{"formula": "Ta5Fe", "sg": "P4/mmm", "case": "(110) facet, 9.0-Å-thick slab", "xc": "PBEsol+DMFT", "Sommerfeld coefficient [mJ/(mol K²)]": 24.804}
{"formula": "Zr5Co", "sg": "P4/mmm", "xc": "PBEsol+DMFT", "Sommerfeld coefficient [mJ/(mol K²)]": 18.744}
{"formula": "CoNiCuAl3", "sg": "P4mm", "xc": "PBEsol+DMFT", "Sommerfeld coefficient [mJ/(mol K²)]": 9.834}
{"formula": "A15 Nb3Pt", "xc": "PBEsol+DMFT", "Sommerfeld coefficient [mJ/(mol K²)]": 17.236}